| Formula | Symmetry | Functional | Result |
|---|---|---|---|
| Mg4B6O12S | I-43m | DFT (r2SCAN) | root-mean-square displacement of Mg along one axis at 0 K 0.051 Å; root-mean-square displacement of B along one axis at 0 K 0.049 Å; root-mean-square displacement of O along one axis at 0 K 0.051 Å; root-mean-square displacement of S along one axis at 0 K 0.050 Å |
| CaTi2O4 | Cmcm | r2SCAN+U | root-mean-square displacement of Ca along one axis at 0 K 0.045 Å; root-mean-square displacement of Ti along one axis at 0 K 0.039 Å; root-mean-square displacement of O along one axis at 0 K 0.053 Å |
| MgGe(BO3)2 | R-3 | DFT (r2SCAN) | root-mean-square displacement of Mg along one axis at 0 K 0.050 Å; root-mean-square displacement of Ge along one axis at 0 K 0.032 Å; root-mean-square displacement of B along one axis at 0 K 0.049 Å; root-mean-square displacement of O along one axis at 0 K 0.050 Å |
| Sr4BiPO | I4mm | r2SCAN+rVV10 | root-mean-square displacement of Sr along one axis at 0 K 0.047 Å; root-mean-square displacement of Bi along one axis at 0 K 0.036 Å; root-mean-square displacement of P along one axis at 0 K 0.058 Å; root-mean-square displacement of O along one axis at 0 K 0.060 Å |
| KZn(CO3)F | P-6c2 | DFT (r2SCAN) | root-mean-square displacement of K along one axis at 0 K 0.060 Å; root-mean-square displacement of Zn along one axis at 0 K 0.044 Å; root-mean-square displacement of C along one axis at 0 K 0.052 Å; root-mean-square displacement of O along one axis at 0 K 0.063 Å; root-mean-square displacement of F along one axis at 0 K 0.075 Å |
| La2PdO4 | P4/ncc | DFT (r2SCAN) | root-mean-square displacement of La along one axis at 0 K 0.034 Å; root-mean-square displacement of Pd along one axis at 0 K 0.036 Å; root-mean-square displacement of O along one axis at 0 K 0.058 Å |
| Cs2AuH5 | I4mm | DFT (r2SCAN) | root-mean-square displacement of Cs along one axis at 0 K 0.054 Å; root-mean-square displacement of Au along one axis at 0 K 0.045 Å; root-mean-square displacement of H along one axis at 0 K 0.160 Å |
| SnO2 | Pbcn | DFT (r2SCAN) | root-mean-square displacement of Sn along one axis at 0 K 0.029 Å; root-mean-square displacement of O along one axis at 0 K 0.053 Å |
| Co2O(PO4) | C2/c | r2SCAN+U | root-mean-square displacement of Co along one axis at 0 K 0.040 Å; root-mean-square displacement of P along one axis at 0 K 0.037 Å; root-mean-square displacement of O along one axis at 0 K 0.056 Å |
| CaMgIn2 | Fm-3m | DFT (r2SCAN) | root-mean-square displacement of Ca along one axis at 0 K 0.058 Å; root-mean-square displacement of Mg along one axis at 0 K 0.068 Å; root-mean-square displacement of In along one axis at 0 K 0.048 Å |
| Fr2VCl6 | I4/mmm | r2SCAN+U+rVV10 | root-mean-square displacement of Fr along one axis at 0 K 0.043 Å; root-mean-square displacement of V along one axis at 0 K 0.049 Å; root-mean-square displacement of Cl along one axis at 0 K 0.063 Å |
| AgCuIn2S4 | I-42m | DFT (r2SCAN) | root-mean-square displacement of Ag along one axis at 0 K 0.055 Å; root-mean-square displacement of Cu along one axis at 0 K 0.056 Å; root-mean-square displacement of In along one axis at 0 K 0.042 Å; root-mean-square displacement of S along one axis at 0 K 0.053 Å |
| Na2HfSi2O7 | P-1 | DFT (r2SCAN) | root-mean-square displacement of Na along one axis at 0 K 0.070 Å; root-mean-square displacement of Hf along one axis at 0 K 0.028 Å; root-mean-square displacement of Si along one axis at 0 K 0.040 Å; root-mean-square displacement of O along one axis at 0 K 0.058 Å |
| Ba2GaSbO6 | Fm-3m | DFT (r2SCAN) | root-mean-square displacement of Ba along one axis at 0 K 0.033 Å; root-mean-square displacement of Ga along one axis at 0 K 0.037 Å; root-mean-square displacement of Sb along one axis at 0 K 0.027 Å; root-mean-square displacement of O along one axis at 0 K 0.057 Å |
| YSc(AsO4)2 | I-4m2 | DFT (r2SCAN) | root-mean-square displacement of Y along one axis at 0 K 0.033 Å; root-mean-square displacement of Sc along one axis at 0 K 0.043 Å; root-mean-square displacement of As along one axis at 0 K 0.033 Å; root-mean-square displacement of O along one axis at 0 K 0.059 Å |
| wurtzite InAs | P63mc | r2SCAN+rVV10 | root-mean-square displacement of In along one axis at 0 K 0.042 Å; root-mean-square displacement of As along one axis at 0 K 0.043 Å |
| LaAgOS | P4bm | DFT (r2SCAN) | root-mean-square displacement of Ag along one axis at 0 K 0.051 Å; root-mean-square displacement of La along one axis at 0 K 0.034 Å; root-mean-square displacement of O along one axis at 0 K 0.057 Å; root-mean-square displacement of S along one axis at 0 K 0.056 Å |
| LaMgSi2 | I41/amd | DFT (r2SCAN) | root-mean-square displacement of La along one axis at 0 K 0.035 Å; root-mean-square displacement of Mg along one axis at 0 K 0.059 Å; root-mean-square displacement of Si along one axis at 0 K 0.052 Å |
| Na3GaS3 | P21/c | DFT (r2SCAN) | root-mean-square displacement of Na along one axis at 0 K 0.077 Å; root-mean-square displacement of Ga along one axis at 0 K 0.046 Å; root-mean-square displacement of S along one axis at 0 K 0.062 Å |
| Hf3GeO8 | I-42m | DFT (r2SCAN) | root-mean-square displacement of Hf along one axis at 0 K 0.028 Å; root-mean-square displacement of Ge along one axis at 0 K 0.033 Å; root-mean-square displacement of O along one axis at 0 K 0.053 Å |
| La2Ti4O11 | C2/c | DFT (r2SCAN) | root-mean-square displacement of La along one axis at 0 K 0.034 Å; root-mean-square displacement of Ti along one axis at 0 K 0.040 Å; root-mean-square displacement of O along one axis at 0 K 0.057 Å |
| melilite-type Ba2ZnGe2OS6 | - | DFT (r2SCAN) | root-mean-square displacement of Ba along one axis at 0 K 0.041 Å; root-mean-square displacement of Zn along one axis at 0 K 0.048 Å; root-mean-square displacement of Ge along one axis at 0 K 0.041 Å; root-mean-square displacement of O along one axis at 0 K 0.063 Å; root-mean-square displacement of S along one axis at 0 K 0.055 Å |
| LaSeCl | Pnma | r2SCAN+rVV10 | root-mean-square displacement of La along one axis at 0 K 0.037 Å; root-mean-square displacement of Se along one axis at 0 K 0.043 Å; root-mean-square displacement of Cl along one axis at 0 K 0.052 Å |
| Ba2N2F | C2/c | DFT (r2SCAN) | root-mean-square displacement of Ba along one axis at 0 K 0.039 Å; root-mean-square displacement of N along one axis at 0 K 0.061 Å; root-mean-square displacement of F along one axis at 0 K 0.078 Å |